Simulation summary

According to OFR2, rutile WO₂(101) (4.7 Å thick film) has a WF of 3.9 eV. In experiments on WO2 (P21/c), the work function is 4.95 eV.